Calculated properties

AgCuCdSiSe4 (I-4, No. 82) | r2SCAN | unit-cell volume 383.2 Å³ | number of formula units Z 2
C4H3IN2 (Pnma, No. 62) | PET-MAD-S 1.6+D3(BJ) (machine-learned potential) | unit-cell volume 521.6 Å³ | number of formula units Z 4 | volume per atom 13.04 Å³
LiNiGeO4 (Imma) | r²SCAN+U | volume of the unit cell 268.8 Å³ | number of formula units Z 4 | volume per atom 9.600 Å³
Rb2Li4Br5Cl (C2, No. 5) | vdW-DF-cx | unit-cell volume 651.6 Å³ | number of atoms in the cell 24 | volume per atom 27.15 Å³
RbKAuSb (rubidium potassium gold antimonide) (P21/m, No. 11) | rev-vdW-DF2 | cell volume 280.6 Å³ | number of formula units Z 2 | volume per atom 35.07 Å³
Li-Sc-Sn compound LiScSn (F-43m, No. 216) | r2SCAN | cell volume V 301.3 Å³ | number of formula units Z 4
Pb3(B3O7)(NO3) (Pnma) | BEEF-vdW | volume of the conventional unit cell 1005 Å³ | number of formula units Z 4
ordered Zr0.5Ti0.5N (P-6m2, No. 187) | TPSS | volume of the conventional unit cell (4 atoms) 43.42 Å³ | volume per atom 10.86 Å³
In4Se3S (P-6m2) | PET-OMAD-S+D3(BJ) (machine-learned potential) | unit-cell volume 425.1 Å³ | number of formula units Z 2 | volume per atom 26.57 Å³
TaWSe4 (tantalum tungsten selenide) (P-6m2, No. 187) | r²SCAN+D3(BJ) | unit-cell volume (6 atoms) 127.6 Å³
CaU3Sb2Te3 (P63/mcm) | r²SCAN+rVV10 | volume of the conventional unit cell 509.4 Å³ | number of atoms in the cell 18
In4SbAs3 (P-43m, No. 215) | PBE | volume of the conventional unit cell 250.3 Å³ | number of formula units Z 1